Calculated properties

Formula & Symmetry & Functional & Result \\
\hline
Ni$_{4}$RuZn$_{5}$ & Pmmm & DFT-r2SCAN & Fermi-level DOS projected onto Ni 3d orbitals (per eV per Ni atom) 0.37; Fermi-level DOS projected onto Ru 4d orbitals (per eV per Ru atom) 1.04; Fermi-level DOS projected onto Zn 3d orbitals (per eV per Zn atom) 0.014 \\
BaMg$_{3}$Al$_{2}$ & C2/m & DFT-r2SCAN & Fermi-level DOS projected onto Ba 5d orbitals (per eV per Ba atom) 0.59; Fermi-level DOS projected onto Al 3p orbitals (per eV per Al atom) 0.85 \\